DFT results

* YCuAl (P-62m): the RPA on the volume (on r2SCAN's orbitals) volume by the RPA 18.84 Å³ per atom